Simulation summary

I41md NbAs(101) on R-3 CaSnF6(01-12) by r2SCAN+rVV10 (remark: this method failed a lab check: work of separation) → work of separation 0.732 J/m²
P6₃/mmc Zr(0001)/Pnma Sb₂S₃(100) junction by r2SCAN+rVV10 (remark: this method failed a lab check: work of separation) → work of separation 3.71 J/m²
Au(111)/LaInO₃(001) by r2SCAN+rVV10 (remark: this method failed a lab check: a work of adhesion's change between two substrates) → work of separation 0.91 J/m², work of adhesion (at most twice the metal's surface energy) 0.91 J/m², contact angle 105 degrees
Fm-3m TaC(100) on Fd-3m Lu2Ti2O7(100) by r2SCAN+rVV10 (remark: this method failed a lab check: work of separation) → work of separation 1.20 J/m²
Pm-3m LaZn(110)/C2/m Zn₂V₂O₇(110) junction by r2SCAN+rVV10 (remark: this method failed a lab check: work of separation) → work of separation 2.30 J/m²
Fm-3m NbN(100)/Fm-3m TaN(100) junction, fit 2 by r2SCAN+rVV10 → work of separation 1.79 J/m², shortest distance across 2.09 Å, contact potential -0.233 eV
Fm-3m TiN(100)/P6₃/mmc Lu(0001) junction by r2SCAN+rVV10 → work of separation 2.67 J/m², shortest distance across 2.28 Å, contact potential -0.756 eV
P4₂/mnm MoO₂(100)/P2/c ZnWO₄(010) junction by r2SCAN+rVV10 (remark: this method failed a lab check: work of separation) → work of separation 0.90 J/m²
P4/nmm BaHfN₂(001)/Pnnm RuP₂(101) junction by r2SCAN+rVV10 → work of separation 0.84 J/m², shortest distance across 3.29 Å, interface dipole -2.72 eV
C2/m Ga₂O₃(100)/R-3m CuCrO₂(1-102) junction by r2SCAN+rVV10 → work of separation 1.96 J/m², shortest distance across 1.95 Å, interface dipole 0.139 eV
C2/c SrGa₄O₇(001)/P2₁2₁2₁ Ag₂SiO₃(001) junction by r2SCAN+rVV10 → work of separation 1.79 J/m², shortest distance across 1.82 Å, interface dipole -0.171 eV
Pnma LaAsTe(100)/Cmc2₁ Bi₂GeO₅(110) junction by r2SCAN+rVV10 → work of separation 1.23 J/m², shortest distance across 2.38 Å, interface dipole -0.39 eV
P4₂/mnm TiO₂(110)/R3m GeTe(11-20) junction by r2SCAN+rVV10 → work of separation 0.36 J/m², shortest distance across 1.91 Å, interface dipole 0.28 eV
R3m NiS(02-21)/Pm-3m Ca₃SnO(110) junction by r2SCAN+rVV10 (remark: this method failed a lab check: work of separation) → work of separation 1.66 J/m²
P6₃mc AlN(10-10)/P2/c ScTaO₄(010) junction by r2SCAN+rVV10 → work of separation 2.28 J/m², shortest distance across 1.85 Å, interface dipole 0.558 eV
R-3m B₆O(10-11)/R-3m Cs₂O(10-14) junction by r2SCAN+rVV10 → work of separation 1.63 J/m², shortest distance across 1.35 Å, interface dipole 3.84 eV